First-principles data

Crystal & Space group & Case & Functional & Remark & Result \\
\hline
orthorhombic CGeSc₄Si & Cmcm & - & DFT-r2SCAN & - & stiffness coefficient c11 191 GPa; stiffness coefficient c12 40.9 GPa; stiffness coefficient c13 62.7 GPa; stiffness coefficient c22 213 GPa; stiffness coefficient c23 40.9 GPa; stiffness coefficient c33 191 GPa \\
orthorhombic Co₆Ga₅Hf & Cmmm & - & DFT-r2SCAN & - & Co-site μ_spin magnitude (incl. SOC) 0.88 μ_B \\
beta-CK₂O₃ & - & point defect Oᵢ, in the growth that favours it most & r2SCAN with HSE06 band edges & - & defect formation energy E^f for a mid-gap Fermi level 2.00 eV \\
full-Heusler GeRu₂V & - & - & DFT-r2SCAN & - & stiffness coefficient c11 424 GPa; stiffness coefficient c12 176 GPa; stiffness coefficient c44 117 GPa \\
rhombohedral AgBr₈Rb₄Tl₃ & R3̄m & - & r2SCAN+rVV10 & - & E_form -1.36 eV atom⁻¹ \\
orthorhombic Al₄Ca & Fmmm & - & optB88-vdW & - & calculated bandgap 0.00 eV \\
tetragonal Ru₅SiSn₂ & I4/mmm & - & PET-OMat-S (machine-learned potential) & doubtful: it relaxed to a cell whose proportions differ from the given one's by over 8% & volume 15.2 Å³ per atom \\
tetragonal Co₄MoTi₅ & P4/mmm & - & DFT-r2SCAN & - & logarithmic derivative of the magnetic moment with respect to volume 2.18; bulk modulus B 162 GPa \\
tetragonal Pd₉TiZr₂ & P4/mmm & - & DFT-r2SCAN & - & Zr 4d contribution to N(EF) in states per eV per Zr atom 0.15; Ti 3d contribution to N(EF) in states per eV per Ti atom 1.30; Pd 4d contribution to N(EF) in states per eV per Pd atom 0.043 \\
monoclinic S₂SeSn₅Te₂ & C2/m & - & DFT-HSE06 & - & volume 27.9 Å³ per atom \\
tetragonal B₂GeV₅ & I4/mcm & - & DFT-r2SCAN & - & V 3d contribution to N(EF) in states per eV per V atom 0.64; Ge 4s contribution to N(EF) in states per eV per Ge atom 0.010; Ge 4p contribution to N(EF) in states per eV per Ge atom 0.032; B 2p contribution to N(EF) in states per eV per B atom 0.054 \\
scheelite-type CaMoO₄ & - & (101) surface plane, CaO termination above O & DFT-r2SCAN & - & surface formation energy 0.68 J/m^2 \\